Simulation summary

Formula; Space group; Method; Unit cell volume [Å³]; Number of atoms in the cell
Ba2Ag3Ga; Pmm2; BEEF-vdW; 185.2; 6